First-principles data

crystal  symmetry  theory  unit cell volume [Å³]  number of atoms in the cell
TiNbCuAl$_5$  P4/mmm  r2SCAN meta-GGA  123.5  8
TiNbVW  F-43m  r2SCAN+rVV10  252.2  16